First-principles data

Within r2SCAN+U+rVV10, triclinic Au2 F8 Mn1 (P1̄) is found to have a frequency of the uppermost Mn NQR line of 3.09 MHz.
Within DFT-r2SCAN, Ba2LuNbO6 (Fm-3m) is found to have a frequency of the uppermost O NQR line of 0.106 MHz.